Formula & Space group & Theory & Cell volume V (64 atoms) [Å³] \\
\hline
orthorhombic C6H4B2O4 & #61 & r2SCAN+rVV10 & 631.0 \\